IrNi2Co (No. 25) / r2SCAN / site moments (Co) 2.15 μB / site moments (Ir) 0.78 μB
MnBi2CeO6 (No. 146) / r2SCAN+U / site moments (Ce) 0.10 μB / site moments (Mn) 4.22 μB